Q: What does DFT (r2SCAN) give for Lu<sub>2</sub>Mo<sub>3</sub>O<sub>12</sub> (C2/c, no. 15)?
A: The rms displacement at 298 K (Lu, a) is 0.072 Å, the rms displacement at 298 K (Lu, b) is 0.074 Å, the rms displacement at 298 K (Lu, c) is 0.072 Å, the rms displacement at 298 K (Mo, a) is 0.071 Å, the rms displacement at 298 K (Mo, b) is 0.080 Å and the rms displacement at 298 K (Mo, c) is 0.085 Å.